Within r²SCAN, Al₅P₃Se₃ [Pmm2, No. 25] is found to have a band gap at 300 K in r2SCAN of 1.03 eV.

AsAuGe [C2, No. 5] was studied in r²SCAN, where its band gap at 300 K in r2SCAN equals 0.15 eV.